{"compound": "monoclinic Cr3F7", "space_group": "P2_1/m, no. 11", "method": "r2SCAN+U", "net magnetic moment [μB/formula unit]": 0.00}
{"compound": "orthorhombic RuTiGe2O8", "space_group": "Imm2, no. 44", "method": "DFT-PBE", "remark": "another spin order may be lower", "magnetic moment [μB per formula unit]": 1.98}
{"compound": "cubic V4SiTe8", "space_group": "F-43m, no. 216", "method": "DFT-r2SCAN", "net moment per formula unit [μB]": 7.76}
{"compound": "MnSb", "space_group": "P63/mmc", "method": "DFT (LDA)", "total spin moment [μB per formula unit]": 2.74}
{"compound": "rhombohedral IrGd4Te3", "space_group": "R-3m, no. 166", "method": "r2SCAN+rVV10", "magnetic moment per formula unit [μB]": 0.00}
{"compound": "CsW2(NO2)F14", "space_group": "Pa-3", "method": "r2SCAN+rVV10", "net moment [μB/formula unit]": 0.00}
{"compound": "tetragonal CrCl", "space_group": "I4/mmm, no. 139", "method": "DFT-r2SCAN", "total spin moment [μB per formula unit]": 0.00}
{"compound": "cubic Hg3Sr3Sb4", "space_group": "I-43d, no. 220", "method": "DFT-r2SCAN", "net moment per formula unit [μB]": 0.00}
{"compound": "La3AgO6", "space_group": "P2/m", "method": "DFT-r2SCAN", "total spin moment [μB per formula unit]": 0.00}
{"compound": "LuHf2Be2Ge2", "space_group": "Immm", "method": "DFT-r2SCAN", "magnetic moment per formula unit [μB]": 0.00}
{"compound": "orthorhombic CoMn5", "space_group": "Cmmm, no. 65", "method": "DFT-r2SCAN", "total spin moment per formula unit [μB]": 0.00}
{"compound": "orthorhombic Co3FeMn2Sc2C2", "space_group": "Fmmm, no. 69", "method": "DFT-PBEsol", "remark": "another spin order may be lower", "total magnetic moment [μB per formula unit]": 4.52}
{"compound": "tetragonal AlNi2Pd", "space_group": "P4/mmm, no. 123", "method": "rSCAN", "remark": "another spin order may be lower", "magnetic moment per formula unit [μB]": 0.80}
{"compound": "CsK(ClO4)2", "space_group": "P21/m", "method": "r2SCANh", "magnetic moment [μB/formula unit]": 0.00}
{"compound": "La3Ni2Ga3", "space_group": "Cmcm", "method": "DFT-r2SCAN", "magnetic moment per formula unit [μB]": 0.00}
{"compound": "tetragonal Li4TeO5", "space_group": "I4/m, no. 87", "method": "DFT-r2SCAN", "magnetic moment [μB per formula unit]": 0.00}
{"compound": "monoclinic FeNa2Se2O8", "space_group": "C2/c, no. 15", "method": "DFT-r2SCAN", "magnetic moment per formula unit [μB]": 0.00}
{"compound": "orthorhombic BiRhCe", "space_group": "Pnma, no. 62", "method": "DFT-PBE", "net magnetic moment [μB per formula unit]": 0.00}
{"compound": "monoclinic Re2FeO8", "space_group": "C2/m, no. 12", "method": "r2SCAN+U", "remark": "the magnetic order is undecided", "total spin moment per formula unit [μB]": 4.00}
{"compound": "orthorhombic RuAuCa2O6", "space_group": "Imma, no. 74", "method": "LAK", "remark": "the magnetic order is undecided", "net moment per formula unit [μB]": 3.0}
{"compound": "monoclinic MnTi4Se8", "space_group": "C2/m, no. 12", "method": "DFT-PBEsol", "total spin moment [μB per formula unit]": 3.42}
{"compound": "rhombohedral CrTaC2", "space_group": "R-3m, no. 166", "method": "SCAN", "remark": "another spin order may be lower", "total spin moment [μB per formula unit]": 2.25}
{"compound": "monoclinic CrCo2AgSe4", "space_group": "C2/m, no. 12", "method": "DFT-r2SCAN", "total spin moment [μB per formula unit]": 0.00}
{"compound": "cotunnite-type PbBr2", "space_group": "Pnma, no. 62", "method": "r2SCAN+rVV10", "magnetic moment [μB per formula unit]": 0.00}
{"compound": "cubic WAg4O4", "space_group": "F-43m, no. 216", "method": "DFT-r2SCAN", "magnetic moment per formula unit [μB]": 0.00}
{"compound": "RbBF4", "space_group": "Pnma", "method": "r2SCAN+rVV10", "net moment per formula unit [μB]": 0.00}
{"compound": "tetragonal Al2Ga3In", "space_group": "P4/mmm, no. 123", "method": "DFT-PBEsol", "net moment per formula unit [μB]": 0.00}
{"compound": "cubic NiMn4InSe8", "space_group": "F-43m, no. 216", "method": "optB88-vdW", "remark": "another spin order may be lower", "magnetic moment [μB per formula unit]": 13.26}
{"compound": "monoclinic PuTl2NaF6", "space_group": "C2/m, no. 12", "method": "DFT-r2SCAN", "magnetic moment [μB/formula unit]": 5.0}
{"compound": "trigonal Bi5PbIn4", "space_group": "P3m1, no. 156", "method": "DFT-r2SCAN", "total spin moment per formula unit [μB]": 0.00}
{"compound": "monoclinic In2Ni2Th", "space_group": "P2_1/m, no. 11", "method": "DFT-r2SCAN", "magnetic moment [μB/formula unit]": 0.00}
{"compound": "ilmenite-type ZnGeO3", "space_group": "R-3", "method": "DFT-r2SCAN", "total magnetic moment [μB/formula unit]": 0.00}